DFT results

r2SCAN predicts that the Y3HfRh4 (001) surface [P4/mmm, #123] (top layer a half layer of Y, then Rh) has an isotropic surface stress f (tensile positive) of 3.2 N/m.
r2SCAN predicts that the Cu3VO4 (001) surface [I-42m, #121] (top layer a half layer of Cu, then 2 O) has an isotropic surface stress f (tensile positive) of -1.1 N/m.
r2SCAN+rVV10 predicts that the BaZnBi2 (101) surface [I4/mmm, #139] (top layer a half layer of Bi, then Bi and Zn) has an isotropic surface stress f (tensile positive) of 0.6 N/m.
r2SCAN gives the Y3Ag2Zn9 (100) surface [Immm, #71] (top layer Y3Ag2Zn9, then Y3Ag2Zn9) an isotropic surface stress f (tensile positive) of 1.2 N/m.
r2SCAN predicts that the (0001) surface of Pt2Sn3 [P63/mmc] (ending in Sn over Pt) has an isotropic surface stress f (tensile positive) of 1.6 N/m.
r2SCAN predicts that the NaBa2OsO6 (111) surface [Fm-3m, #225] (top layer a half layer of Na, then Ba) has an isotropic surface stress f (tensile positive) of 0.6 N/m.
r2SCAN predicts that the Heusler Pd2TiSn (111) surface (top layer a half layer of Sn, then Pd) has an isotropic surface stress f (tensile positive) of 2.4 N/m.
r2SCAN+rVV10 predicts that the MnF5 (001) surface [P21, #4] (top layer a half layer of F, then F, Mn, a half layer of F and F) (remark: The electron affinity lies outside the usual range, so it may be wrong) has an isotropic surface stress f (tensile positive) of -0.1 N/m.
r2SCAN gives the Ba4CaB3N6 (100) surface [Im-3m, #229] (top layer a half layer of Ba, then N) an isotropic surface stress f (tensile positive) of 1.1 N/m.
r2SCAN predicts that the Ba2CaReO6 (100) surface [P-1, #2] (top layer a half layer of Ca, then BaO2) has an isotropic surface stress f (tensile positive) of 0.4 N/m.
r2SCAN+U predicts that the (010) surface of SrV2O5 [Pmmn] (ending in O over V, O and SrO) has an isotropic surface stress f (tensile positive) of 2.1 N/m.
r2SCAN gives the B1 TaC (110) surface (top layer a half layer of TaC, then TaC) an isotropic surface stress f (tensile positive) of 3.0 N/m.
r2SCAN gives the LaCoO3 (001) surface [Pnma, #62] (top layer 2 O, then O) an isotropic surface stress f (tensile positive) of 0.6 N/m.
r2SCAN predicts that the Ca2Pd2Ag (001) surface [Immm, #71] (top layer Ca, then Pd2Ag) has an isotropic surface stress f (tensile positive) of 1.4 N/m.
r2SCAN predicts that the cubic perovskite ScRh3B (110) surface (top layer a half layer of Rh, then ScRhB) has an isotropic surface stress f (tensile positive) of 1.9 N/m.
r2SCAN gives the Sr6FeIr2O12 (100) surface [C2/m, #12] (top layer a half layer of Fe, then Sr) an isotropic surface stress f (tensile positive) of 0.2 N/m.
r2SCAN+rVV10 predicts that the (130) surface of Ba7TeSe5 [Cmcm] (ending in BaTe (out of BaTeSe2) over 2 Ba, 2 Se (out of BaTeSe2) and 2 Ba) has an isotropic surface stress f (tensile positive) of 0.5 N/m.
r2SCAN gives the (10-1) surface of Ti5TaC6 [C2/m] (ending in Ti5TaC6 over Ti5TaC6) an isotropic surface stress f (tensile positive) of 3.7 N/m.
r2SCAN predicts that the Ni (10-11) surface [P63/mmc, #194] (top layer a half layer of Ni, then Ni and Ni) has an isotropic surface stress f (tensile positive) of 1.8 N/m.
r2SCAN+rVV10 predicts that the Ba3Si2As4 (001) surface [C2/c, #15] (top layer Si, then As) has an isotropic surface stress f (tensile positive) of 0.5 N/m.
r2SCAN gives the AgSCN (10-1) surface [C2/c, #15] (top layer S, then C) an isotropic surface stress f (tensile positive) of 0.1 N/m.
r2SCAN gives the MnCo3Ga2 (0001) surface [P-3m1, #164] (top layer a half layer of Ga, then Co and Ga) an isotropic surface stress f (tensile positive) of 0.7 N/m.
r2SCAN+rVV10 gives the MgCd7Te8 (110) surface [F-43m, #216] (top layer a half layer of Cd4Te4, then MgCd3Te4) an isotropic surface stress f (tensile positive) of 0.2 N/m.
r2SCAN gives the (110) surface of Na4UO5 [I4/m] (ending in Na over O) an isotropic surface stress f (tensile positive) of 0.1 N/m.
r2SCAN gives the Tl2TiO3 (101) surface [Pnma, #62] (top layer Tl, then Tl and O) an isotropic surface stress f (tensile positive) of 0.0 N/m.
r2SCAN predicts that the Cs3(B12H12)Cl (11-20) surface [R-3m, #166] (top layer a half layer of Cs, then 2 H) has an isotropic surface stress f (tensile positive) of 0.0 N/m.
r2SCAN predicts that the (100) surface of Zr2CoP [P21/m] (ending in P over Zr) has an isotropic surface stress f (tensile positive) of 0.6 N/m.
r2SCAN gives the (001) surface of Ba2PdO3 [Immm] (ending in O over Ba) an isotropic surface stress f (tensile positive) of 2.0 N/m.
r2SCAN gives the Zr4NbTe4 (110) surface [I4/m, #87] (top layer Te, then Zr) an isotropic surface stress f (tensile positive) of -0.8 N/m.
r2SCAN gives the PdGe2 (110) surface [Fm-3m, #225] (top layer PdGe2, then PdGe2) an isotropic surface stress f (tensile positive) of 2.9 N/m.
r2SCAN+rVV10 predicts that the MgHg3Te4 (100) surface [P-43m, #215] (top layer a half layer of Hg, then 2 Te) has an isotropic surface stress f (tensile positive) of 0.3 N/m.
r2SCAN gives the (100) surface of TaSiAs [P4/nmm] (ending in TaSiAs over TaSiAs) an isotropic surface stress f (tensile positive) of 0.9 N/m.